Simulation summary

compound & symmetry & functional & remark & result \\
\hline
rhombohedral CaHfSb$_2$ & No. 166 & r2SCAN+rVV10 & - & absorption of a small sphere in water (400 to 700 nm) 15 μm²/μm³; absorption of a small sphere in water (700 to 1350 nm) 4.6 μm²/μm³ \\
amorphous Si$_{0.56}$Zr$_{0.22}$Ge$_{0.13}$Al$_{0.09}$O$_x$ & - & r2SCAN+rVV10 & a learned potential made the glass & density 3.121 g/cm³; Young's modulus 72.766 GPa; mean coordination of the cations 4.397; mean bond length 1.776 Å; formation energy -2.935 eV/atom \\
rhombohedral CsPaAs$_2$ & No. 166 & hybrid DFT (HSE06) & - & calculated least direct gap 1.93 eV; calculated band gap with spin-orbit coupling 1.82 eV; calculated least direct gap with spin-orbit coupling 1.89 eV \\
FeCo2Pt8 & C2/m & DFT (r2SCAN) & - & magnetisation 0.75 T; spin polarisation at Fermi level -28 % \\